Compound  Symmetry  Method  Edge ratio ν_high/ν_low of the lowest-lying vibrational band gap predicted by an ML potential (1 for a gapless spectrum)  Zero-point energy from a machine-learned potential [meV atom⁻¹]  Vibrational entropy at 298 K by a learned potential [J/(mol K)]
NbNiLaCaO6  P-1  a learned potential, harmonic, on a structure that the potential relaxed and DFT didn't  1.03  61.7  205